PbP7 in P2_1/c was studied in HSE06+SOC, where its undoped Seebeck coefficient at 600 K equals 430 μV/K and its undoped Seebeck coefficient at 900 K equals 371 μV/K.
Within r²SCAN, Cs2K2ZnBi2 in R-3m is found to have an elastic constant C33 of 29.38 GPa, an elastic constant C44 of 3.69 GPa, a Poisson's ratio ν_H in the Hill approximation of 0.275, a longitudinal wave velocity of the polycrystalline aggregate of 2.159 km/s, a polycrystalline transverse sound velocity of 1.202 km/s and a θ_D from the mean sound velocity of 108.7 K.
A (20-21) slab of Hf6NiAlSb in P-6 (non-spin-polarized) was studied in r²SCAN, where its E_surf equals 2.0 J m-2.
Within r²SCAN, C(O)–F(i) in monoclinic zirconium oxide in P2_1/c (remark: C_O–F_i(+2) can rearrange into a lower defect; C_O–F_i can rearrange into a lower defect; F_i can rearrange into a lower defect) is found to have an E_bind for (C(O)–F(i))•• formed from C(O)••• + F(i)′ (positive = bound) of 1.85 eV.
Within r²SCAN, Y3AgSiS7 in P6_3 (temp. 300 K) is found to have a median heat-carrier MFP of 20 nm, a thermal-conductivity-weighted median phonon group velocity of 2.5 km/s and a median heat-carrier lifetime of 7.6 ps.
Y2Ru3Pd in R-3m was studied in r²SCAN, where its bulk resistivity times mean free path along the axis where the product is largest equals 110 ×10⁻¹⁶ Ω m².
Within r²SCAN, the (112) surface of Ir3Si in I4/mcm is found to have an E_surf of 2.7 J m-2.
Within r²SCAN, K2CuCoF6 in P4/mmm is found to have a site-averaged Co spin moment (incl. induced contributions) of 2 μ_B.
Cu3MnCr4O12 in Im-3 was studied in r²SCAN, where its mean atomic volume equals 9 Å³ per atom.
La2MnPt4Sn3 in P-4m2 was studied in r²SCAN, where its magnetic moment per atom equals 0.0 Bohr magnetons per atom.
TiW6Cr in P4/mmm was studied in r²SCAN, where its plasma frequency ω_p equals 5.76 eV, its r.m.s. Fermi speed equals 7.33 ×10⁵ m/s, its λ × ρ_0 equals 12.2 ×10⁻¹⁶ Ω m², its plasma frequency along the direction where it is lowest equals 5.69 eV, its maximum plasma energy ħω_p equals 5.91 eV and its ρλ product along the best axis equals 11.5 ×10⁻¹⁶ Ω m².
Within r²SCAN, TbNi4B in P6/mmm is found to have a ρ of 9.22 g/cm^3, a decomposition energy ΔE_d (compound minus competing phases) of -23 meV/atom and a N(E_F) of 0.37 per eV per atom.
Within r²SCAN, Y3Au4Sn4 in Immm is found to have a bare intraband plasma frequency ħω_p of 2.88 eV, a minimum unscreened plasma energy over polarizations of 2.07 eV, a lowest plasmon excitation energy of 12.59 eV, a solar absorptivity of the opaque material of 45 %, a visible light transmittance of a 10 nm film of 21 % and a width of the hyperbolic region of 0.00 eV.
Within optB86b-vdW, A15 trimolybdenum silicide in Pm-3n is found to have a K_0 of 258 GPa.
Within LDA, TiNbMoRu4Ag in P4/mmm (1/1 superlattice) is found to have an electronic density of states near the Fermi level (within about 0.4 eV) of 0.611 states/eV per atom.
CdPdBr5 in C2/c was studied in r2SCAN+rVV10, where its electric field gradient V_zz at Cd equals 10.4 ×10²¹ V/m² and its electric field gradient asymmetry η at the cadmium nucleus equals 0.33.
MgAgZn2Se4 in Ama2 was studied in HSE06, where its mean atomic volume equals 25 Å³ per atom.
C10H6Br2 in Pnma was studied in HSE06, where its calculated electronic band gap equals 2.0 eV.
Within r²SCAN, L10 PdZn in P4/mmm is found to have a DOS at the Fermi level of 0.20 per eV per atom.
Within r2SCAN with HSE06 band edges, Al on Zr's site in CaZr2TeO8 in Cmmm (in the growth that favours it most) is found to have an E_f(q = +2, E_F = E_VBM) of 1.17 eV, an E_f(q = +1, E_F = E_VBM) of 0.98 eV, an E_f(q = 0, E_F = E_VBM) of 2.40 eV and an E_f(q = -1, E_F = E_VBM) of 3.89 eV.
BaNbF6 in R-3m was studied in r²SCAN, where its 5p orbital population per Ba atom (occupied states) equals 6.0, its occupied Ba 5p band centre relative to the VBM equals -13.58 eV, its 4d orbital population per Nb atom (occupied states) equals 2.5, its occupied Nb 4d band centre relative to the VBM equals -5.83 eV, its 2p orbital population per F atom (occupied states) equals 5.6 and its occupied F 2p band centre relative to the VBM equals -6.63 eV.
CuIn5Se4S4 in P-42m was studied in AMSET without the carriers' screening of phonons (r2SCAN's bands fitted to HSE06's, with spin-orbit coupling), where its AMSET-calculated electron mobility μ_e at 600 K equals 84 cm²/(V s), its n-type PF_max at 600 K calculated with AMSET equals 4.0 μW/(cm K²), its thermoelectric power from AMSET for 10¹⁹ electrons/cm³ at 600 K equals -186 μV/K, its zT_max (n-type, 600 K, assumed κ_lat) equals 0.20, its electron drift mobility along the second-best axis at T = 600 K from AMSET equals 86 cm²/(V s) and its 1/τ_POP (electrons, pure crystal, 600 K) equals 99.0 per ps.
Li4CuCo5O12 in C2/m was studied in r2SCAN+U, where its ρ equals 4.89 g/cm^3.
As4SiS8 in F-43m (P = 0.5 GPa) was studied in DD-PBE0, where its calculated direct band gap equals 2.200 eV.
Within r2SCAN+rVV10, C16H14ClNO3S in P1 is found to have a calculated electronic band gap of 2.6 eV.
Within r²SCAN, the 193Ir Mössbauer spectrum of La3IrSn in Pnma is found to have an isomer shift at Ir nuclei with respect to a metallic Ir absorber of 3.47 mm/s.
P(Se) in BiRhSe in P2_13 (under the most favorable growth conditions for the defect) was studied in r2SCAN with HSE06 band edges, where its E_f(q = 0, E_F = E_VBM) equals 1.45 eV and its E_f(q = -1, E_F = E_VBM) equals 1.45 eV.
In(Pd) in L12 FePd3 (on 1 of 24 sublattice sites) was studied in PBEsol, where its substitution energy equals -0.6 eV.
Within r²SCAN, dicalcium manganate (Ca2MnO4) in I4/mmm is found to have a max. atomic moment of 2.36 μ_B, a saturation magnetisation μ_0M_s of 0.00 T and a lowest energy among non-FM spin configurations, referenced to FM of -87 meV per magnetic atom. As measured, Ca2MnO4 (I4/mmm) has an ordered moment of 2 μB (tetragonal, for Mn, 4.2 K).
Within r²SCAN, FeSn2 in I4/mcm is found to have a magnetic moment per atom of 0.0 Bohr magnetons per atom.
K5PdO2I in P4/mmm was studied in r2SCAN+rVV10, where its m* of holes parallel to the (001) plane equals 19 m0 and its effective mass of holes in the c direction equals 4.9 m0.
K(Ba) in Ba2CaBi2 in Cmc2_1 (4a site at x = 0, y = 0.04, z = 0, growth conditions giving the lowest defect formation energy) was studied in r2SCAN+rVV10 with HSE06 band edges, where its defect formation enthalpy with the Fermi energy at midgap equals 0.69 eV.